| compound | space group | system | method | result |
|---|---|---|---|---|
| Sr5SeS4 | C2/m | electrons | r²SCAN+SOC | Seebeck coefficient at 300 K and a carrier concentration of 1e+18 cm⁻³ -496 μV K⁻¹; Seebeck coefficient at 300 K and a carrier concentration of 1e+19 cm⁻³ -300 μV K⁻¹; Seebeck coefficient at 300 K and a carrier concentration of 1e+20 cm⁻³ -125 μV K⁻¹; Seebeck coefficient at 300 K and a carrier concentration of 1e+21 cm⁻³ -32 μV K⁻¹ |
| orthorhombic Ti$_{3}$CuO | Cmcm | - | r2SCAN meta-GGA | hyperbolic bandwidth 0.00 eV; mean interband ε″ (800–2500 nm) 34 |
| P63/mmc BN(0001) on C2/m In2Ge2O7(110), fit 2 | - | - | r²SCAN+rVV10 | ideal work of separation 0.322 J m⁻²; shortest distance across the interface 2.74 Å; interface dipole -0.194 eV |
| MgCd3O4 | P-43m | +1.5% uniaxial strain along [110] | HSE06 hybrid DFT | frequency of the lowest Γ-point optical mode (negative values denote imaginary frequencies) 85.45 1/cm |
| trigonal SrCa$_{2}$RuH$_{8}$ | P$\bar{3}$m1 | - | r2SCAN meta-GGA | theoretical density 3.13 g/cm3; E$_{hull}$ (compound itself excluded from the hull) 68 meV per atom; cohesion energy 3.21 eV per atom |
| monoclinic Ca$_{2}$CoNbO$_{6}$ | P2$_{1}$/c | at T = 600 K | r²SCAN+U | cubic-to-harmonic force ratio in percent at classical thermal displacements 20; four-phonon share of heat-carrying phonon scattering in per cent 12; percentage of κ$_{lat}$ carried by phonon coherences 20 |
| monoclinic La$_{2}$Y$_{3}$Ni$_{2}$ | C2/m | - | r2SCAN meta-GGA | magnetization M 0.1 Bohr magnetons per atom |
| tetragonal ordered KNa$_{0.5}$Li$_{0.5}$Se | P$\bar{4}$m2 | - | HSE06 hybrid DFT | calculated energy gap 3.4 eV |
| monoclinic PtSe$_{2}$Br$_{2}$ | C2/m | 2D sheet, 2 ML | HLE17 | surface ionisation energy 7.6 eV |
| rhombohedral CaAg$_{4}$ZnIn$_{2}$ | R$\bar{3}$m | - | r2SCAN meta-GGA | electric field gradient V$_{zz}$ at Ca -0.26 ×10²¹ V/m²; electric field gradient asymmetry η at the calcium nucleus 0.00; Ca quadrupolar coupling magnitude 0.259 MHz; Ca NQR frequency ν$_{NQR}$ (highest line) 0.056 MHz; electric field gradient V$_{zz}$ at Zn 0.26 ×10²¹ V/m²; electric field gradient asymmetry η at the zinc nucleus 0.00 |
| orthorhombic ordered Cd$_{0.75}$Zn$_{0.25}$Te$_{0.75}$S$_{0.25}$ | Pmm2 | - | HSE06 hybrid DFT | Te–neighbour distance averaged over the 4 closest atoms 2.792 Å |
| tetragonal Ni$_{5}$CdAs | P4/mmm | - | PET-OMat-S (machine-learned potential) | bulk modulus B$_{0}$ 151 GPa |